Hf3Se2 (I4/mmm, No. 139) by r²SCAN -> plasma energy (a) 4.3 eV, plasma energy (c) 1.1 eV